Calculated properties

According to a search for surface states (r2SCAN), chalcopyrite CdSiAs2 (remark: may differ on a face or cut of like energy) has a calculated semilocal surface band gap of 0.87 eV.